{"formula": "tetragonal CsRh₂Se₂", "sg": "I4/mmm", "xc": "r2SCAN+rVV10", "calculated bandgap energy [eV]": 0.0}
{"formula": "orthorhombic Tl₂PO₃", "sg": "Pbca", "xc": "DFT-HSE06", "calculated bandgap energy [eV]": 3.4}
{"formula": "tetragonal TiMo₂", "sg": "I4/mmm", "xc": "DFT-r2SCAN", "calculated bandgap energy [eV]": 0.0}
{"formula": "tetragonal MgZnS₂", "sg": "P-4m2", "xc": "BLYP", "calculated bandgap energy [eV]": 2.4}
{"formula": "orthorhombic CdB₂O₄ (cadmium metaborate)", "sg": "Pca2₁", "xc": "r2SCANh", "calculated bandgap energy [eV]": 4.9}
{"formula": "Li4AlTaN4", "sg": "P2/m", "xc": "DFT-HSE06", "calculated bandgap energy [eV]": 2.3}
{"formula": "LuAlF6", "sg": "R-3", "xc": "DFT-r2SCAN", "calculated bandgap energy [eV]": 7.7}
{"formula": "triclinic Ca₄TiN₄", "sg": "P-1", "xc": "DFT-HSE06", "calculated bandgap energy [eV]": 2.5}